Within r2SCAN, distrontium cerate [Pbca] is found to have a cell volume V (28 atoms) of 482.2 Å³ and a volume per atom of 17.22 Å³.